DFT-r2SCAN gives a-SiO₂–B₂O₃–La₂O₃ (72.6 mol% SiO₂, 14.6 mol% B₂O₃, 12.7 mol% La₂O₃) (remark: a learned potential made the glass) a static dielectric constant of 7.156.
DFT-r2SCAN predicts that a-Si₂₄Te₁₀Se₁₃S₅₃ (at.%) (remark: a learned potential made the glass) has a static dielectric constant of 5.984.
DFT-r2SCAN gives a-Ge₂₇Si₃₄Te₃₉ (at.%) (remark: a learned potential made the glass) a static dielectric constant of 17.655.
DFT-r2SCAN predicts that a-Si₀.₆Ca₀.₄O₀.₇₈N₀.₅₄ (remark: a learned potential made the glass) has a static dielectric constant of 10.298.
DFT-r2SCAN gives a-SnO₂–SiO₂–In₂O₃ (64.9 mol% SnO₂, 28.7 mol% SiO₂, 6.4 mol% In₂O₃) (remark: a learned potential made the glass) a static dielectric constant of 11.489.
DFT-r2SCAN gives a-ZnO–In₂O₃–Ga₂O₃–SiO₂ (46.2 mol% ZnO, 20.3 mol% In₂O₃, 19.6 mol% Ga₂O₃, 14 mol% SiO₂) (remark: a learned potential made the glass) a static dielectric constant of 13.128.
DFT-r2SCAN predicts that amorphous Y70Zr16Hf14 oxide (remark: a learned potential made the glass) has a static dielectric constant of 23.118.
DFT-r2SCAN predicts that a-As₂₉Te₂₇Se₄₄ (at.%) (remark: a learned potential made the glass) has a static dielectric constant of 16.147.
DFT-r2SCAN predicts that amorphous As31Ge14Te55 (remark: a learned potential made the glass) has a static dielectric constant of 23.615.
DFT-r2SCAN gives a-Al₂O₃–ZrO₂–HfO₂ (49.3 mol% Al₂O₃, 37.3 mol% ZrO₂, 13.4 mol% HfO₂) (remark: a learned potential made the glass) a static dielectric constant of 14.9.
DFT-r2SCAN predicts that amorphous As39Se55S6 (remark: a learned potential made the glass) has a static dielectric constant of 10.867.
DFT-r2SCAN gives a-MgO–Al₂O₃–SiO₂–B₂O₃ (39.5 mol% MgO, 19.1 mol% Al₂O₃, 33.1 mol% SiO₂, 8.3 mol% B₂O₃) (remark: a learned potential made the glass) a static dielectric constant of 7.234.